Computed values

1. L12 FePt3 (space group Pm-3m): B3LYP net magnetic moment 5.19 μB per formula unit